DFT results

crystal	space group	system	functional	remark	result
NaNdP2S6	P-1	-	r2SCAN meta-GGA	-	effective hole mass 2° away from the [11−1] direction 1.1 m0; effective hole mass 15° away from the [101] direction 2.9 m0; effective hole mass 15° away from the [1−10] direction 10 m0
FeRh5Al6	Immm	-	r2SCAN meta-GGA	-	resistivity–mean free path product along the worst axis 27.0 ×10⁻¹⁶ Ω m²
strontium magnesium fluoride	P21/c	-	r2SCAN shifted to the HSE06 gap	-	long-wavelength limit of the optical refractive index n∞ 1.43; high-frequency dielectric constant 2.04; refractive index n (λ = 589 nm) 1.43; optical birefringence (λ → ∞) 0.014; 589 nm birefringence 0.015; constringence 110
RhIn5	Pmma	-	r2SCAN meta-GGA	-	bulk elastic modulus 68 GPa
Y2Ni5Si2	P4/mmm	-	r2SCAN meta-GGA	-	near-Fermi-level density of states (DOS, window half-width ≈ 0.2 eV) 0.498 states/eV per atom; shear modulus (VRH average) 52.07 GPa; isotropic Young's modulus in the Voigt–Reuss–Hill (VRH) scheme 138.3 GPa; stiffness matrix element C11 200.9 GPa; stiffness matrix element C12 80.16 GPa; stiffness matrix element C13 116.8 GPa
K3La2CeSe6	C2/m	-	r2SCAN+rVV10	-	electron band mass 11.00 m0
CaNb2Pt2	I4/mmm	-	HSEsol	-	near-Fermi-level density of states (DOS, window half-width ≈ 0.2 eV) 0.605 states/eV per atom
Ru with Os in solid solution (400 K)	-	-	r2SCAN meta-GGA	-	free energy of grain boundary segregation -0.034 eV; segregation energy at the most favorable site -0.021 eV; lattice volume expansion per solute atom 0.523 Å^3
RaInAlSe4	P4/nbm	-	r2SCAN+rVV10	no self-trapped carrier was found	self-trapping energy of the hole polaron 0.00 eV
gray antimony (Sb)	-	at T = 300 K	r2SCAN+rVV10	-	force from third-order IFCs as % of that from second-order IFCs at classical thermal displacements 22; percentage contribution of four-phonon processes to the scattering of heat-carrying phonons 17; wave-like tunneling share of κL in percent 1
a-SiBON (35 at.% Si, 6.7 at.% B, 15.2 at.% O and 43.2 at.% N)	-	-	r2SCAN+rVV10	a learned potential made the glass	ρ 2.794 g/cc; Young's modulus 189.823 GPa; mean number of nearest neighbours around a cation 3.835; mean bond length 1.684 Å; formation energy -1.425 eV atom⁻¹
CeZrN2Te	P21/m	-	r2SCAN with spin–orbit coupling	-	spin splitting ΔEVB 0.00 meV; linear spin-splitting coefficient for holes 0.00 eV Å; conduction-band spin splitting Δc 0.00 meV; spin-splitting strength α in the conduction band 0.00 eV Å
lithium orthotellurate	R-3	-	r2SCAN meta-GGA	-	E_hull 0.0 meV atom⁻¹; cohesion energy 4.17 eV atom⁻¹; mass density 3.52 g/cc; E_form (SOC) -1.956 eV atom⁻¹
film of TaC(100) on Ca4Bi2O(001)	-	-	r2SCAN+rVV10 with HSE06 band edges	this method failed a lab check: a barrier's change between two metals on one substrate	electron Schottky barrier 0.68 eV; hole Schottky barrier 0.24 eV
CuAuGa2Se4	I-42m	-	r2SCAN meta-GGA	-	interband contribution to ε2 at 0.5 eV 3.1; interband contribution to ε2 at 0.75 eV 2.9; interband contribution to ε2 at 1 eV 3.1; interband contribution to ε2 at 1.25 eV 3.9; interband contribution to ε2 at 1.5 eV 5.2; interband contribution to ε2 at 2 eV 5.0
NdPd2Si2	I4/mmm	(103) surface, outermost layer Pd, subsurface Si	r2SCAN meta-GGA	-	mean tensile surface stress (τ11 + τ22)/2 1.0 N/m